DFT results

r²SCAN+rVV10 predicts that L-SbOF has a unit cell volume of 193.6 Å³ and a number of formula units Z of 4.
r²SCAN+rVV10 predicts that Sn5Te4 (P3m1) has a unit cell volume (72 atoms) of 2313 Å³ and a volume per atom of 32.13 Å³.
SevenNet-0 (machine-learned potential) predicts that HFeSe2 (Pnma) has a unit cell volume of 249.6 Å³ and a number of atoms in the cell of 16.
PBE gives L12 TiPd3 a unit cell volume of 60.53 Å³ and a number of formula units Z of 1.